Calculated properties

Task: estimate the a photovoltaic cell's simulation (drift-diffusion, with HSE06's gap and AMSET on r2SCAN's bands) result for Ir2Si3Te3 [R-3] (light: 450, lifetime: 1, gap: HSE06, bands: semilocal).
Answer: power conversion efficiency under 450 nm laser illumination 32.6 %, open-circuit voltage (VOC) at a laser wavelength of 450 nm 1.08 V, short-circuit current per unit incident power under 450 nm laser illumination 361 mA/W and PV cell fill factor under monochromatic laser light at 450 nm 84 %